DFT results

thallium cadmium lead sulfide Tl$_{2}$CdPbS$_{4}$ (P4$_{2}$/mcm, tetragonal) by DFT-PBEsol -> unit cell volume 378.2 Å³, number of formula units Z 2
zinc blende AsIn (F-43m, cubic) by SCAN -> unit cell volume 225.9 Å³, number of atoms in the cell 8
titanium indium nitride Ti$_{2}$In$_{2}$N (R-3m, rhombohedral) by OFR2 -> unit cell volume (hexagonal axes) 242.6 Å³, number of atoms in the cell 15, volume per atom 16.17 Å³
hexagonal HgO by HSE06+D3 -> unit cell volume 103.4 Å³, number of atoms in the cell 6